| Crystal | Case | Theory | Frequency below which phonons contribute 50% of κ$_L$ [cm⁻¹] | Frequency below which phonons contribute 90% of κ$_L$ [cm⁻¹] |
|---|---|---|---|---|
| trigonal yttrium oxyfluoride | T = 300 K | DFT (r2SCAN) | 88 | 227 |